First-principles data

With DFT-r2SCAN, we obtain for Ca8Pt2In [C2/m] a C44 of 14.8 GPa, a C55 of 20.5 GPa, a C66 of 2.2 GPa, a C15 of -1.3 GPa, a C25 of -0.6 GPa and a C35 of -0.1 GPa. With DFT-r2SCAN, we obtain for Pt3Cu2Al [Cmmm] a C11 of 298 GPa, a C12 of 166 GPa, a C13 of 190 GPa, a C22 of 298 GPa, a C23 of 187 GPa and a C33 of 236 GPa. Calculations on BaCeS3 [Pnma] with r2SCAN+rVV10 yield a C11 of 93.3 GPa, a C12 of 36.0 GPa, a C13 of 54.2 GPa, a C22 of 104 GPa, a C23 of 43.3 GPa and a C33 of 74.4 GPa. Calculations on Mn3Pd4Cu [Fmmm] with DFT-r2SCAN yield a C11 of 232 GPa, a C12 of 132 GPa, a C13 of 73.9 GPa, a C22 of 199 GPa, a C23 of 132 GPa and a C33 of 235 GPa.